Computed values

1. orthorhombic SnAg2BaS4 (I222): Boltzmann equation in r²SCAN+rVV10 coherence fraction κC/(κP + κC) at 300 K in vdW-corrected r2SCAN 17.49 %, max/min LTC anisotropy at 300 K (DFT-r2SCAN + BTE) 1.54, lowest directional κL at 300 K (r2SCAN, phonon BTE) 0.64 W/m-K, average frequency-normalised phonon broadening at 300 K from r2SCAN including dispersion interactions 7.1 %, BTE-calculated mean phonon thermal conductivity κph at 300 K using the r²SCAN functional 0.80 W/m-K